First-principles data

At the LAK level, MgPtNiAl (F-43m) shows a volume of the unit cell (Z = 4) of 224.0 Å³ and a volume per atom of 14.00 Å³.